{"compound": "Mg3SbN", "space_group": "Pm-3m", "system": "(210) surface", "method": "r²SCAN", "surface energy [J m-2]": 1.11}
{"compound": "Th(SO₄)(OH)₂", "space_group": "Pnma", "method": "r²SCAN", "number of 6d electrons per thorium atom in filled states": 1.3, "Th 6d-band center vs. VBM (occupied states) [eV]": -3.51, "number of 5f electrons per thorium atom in filled states": 0.5, "Th 5f-band center vs. VBM (occupied states) [eV]": -2.10, "number of 1s electrons per hydrogen atom in filled states": 0.3, "H 1s-band center vs. VBM (occupied states) [eV]": -4.89}
{"compound": "C15H26Br2N2Zn", "space_group": "P1", "method": "r2SCAN+rVV10", "electric field gradient Vzz at Zn [×10²¹ V/m²]": -3.45, "asymmetry parameter of the electric field gradient at Zn": 0.75, "Zn quadrupolar coupling constant CQ (absolute value) [MHz]": 10.2, "max. NQR freq. (Zn) [MHz]": 2.81}
{"compound": "Ba₃Fe₂WO₉", "space_group": "P3̄m1", "system": "for T = 600 K", "method": "r2SCAN+U", "median MFP of heat-carrying phonons [nm]": 9.3, "median group speed of heat-conducting phonon modes [km/s]": 2.8, "median phonon lifetime (heat-carrying modes) [ps]": 3.0}
{"compound": "La₃SnTe₂", "space_group": "C2/c", "method": "r2SCAN+rVV10", "number of 5d electrons per lanthanum atom in filled states": 2.1, "DOS-weighted average of E − EF over occupied La 5d states [eV]": -2.66, "number of 4f electrons per lanthanum atom in filled states": 0.2, "DOS-weighted average of E − EF over occupied La 4f states [eV]": -1.94, "number of 5s electrons per tin atom in filled states": 1.4, "DOS-weighted average of E − EF over occupied Sn 5s states [eV]": -6.94}
{"compound": "BaBeUS₄", "space_group": "P2₁/m", "method": "r²SCAN", "number of 5p electrons per barium atom in filled states": 6.0, "Ba 5p-band center vs. VBM (occupied states) [eV]": -12.95, "number of 6d electrons per uranium atom in filled states": 2.2, "number of 5f electrons per uranium atom in filled states": 2.9, "U 5f-band center vs. VBM (occupied states) [eV]": -0.74, "number of 3p electrons per sulfur atom in filled states": 4.7}
{"compound": "Nb₆IrGa", "space_group": "Pm3̄", "method": "r²SCAN", "ωp [eV]": 3.44, "vF,rms [×10⁵ m/s]": 3.08, "product of resistivity and mean free path [×10⁻¹⁶ Ω m²]": 14.0}
{"compound": "FrRbSO₄", "space_group": "P3m1", "method": "r2SCAN+SOC", "spin splitting of the valence band [meV]": 20, "SOC-induced conduction-band spin splitting [meV]": 0.00}